Within r²SCAN+rVV10, In6Se7 (P21/m, monoclinic) is found to have a formation energy relative to the convex hull of 16 meV per atom, a cohesive energy Ec of 3.32 eV per atom, a density of states at the Fermi energy of 0.004 per eV per atom, a Sommerfeld parameter γ from the bare DOS at EF of 0.1 mJ/(mol K²) and a ρ_calc of 6.16 g/cm³. Within r²SCAN+rVV10, Ge13Sb13Te32 (P1, triclinic) is found to have a formation energy relative to the convex hull of 66 meV per atom, a cohesive energy Ec of 2.96 eV per atom, a density of states at the Fermi energy of 0.16 per eV per atom, a Sommerfeld parameter γ from the bare DOS at EF of 21.5 mJ/(mol K²), a ρ_calc of 6.09 g/cm³ and an energy of formation including the spin-orbit interaction of -0.032 eV per atom. Ru2MnGa (P4/mmm, tetragonal) was studied in r2SCAN, where its formation energy relative to the convex hull equals 48 meV per atom, its cohesive energy Ec equals 4.95 eV per atom, its density of states at the Fermi energy equals 0.62 per eV per atom, its Sommerfeld parameter γ from the bare DOS at EF equals 5.88 mJ/(mol K²) and its ρ_calc equals 10.14 g/cm³. La2NiGa8 (P4/mmm, tetragonal) was studied in r2SCAN, where its formation energy relative to the convex hull equals 164 meV per atom, its cohesive energy Ec equals 3.65 eV per atom, its density of states at the Fermi energy equals 0.40 per eV per atom, its Sommerfeld parameter γ from the bare DOS at EF equals 10.4 mJ/(mol K²) and its ρ_calc equals 6.79 g/cm³.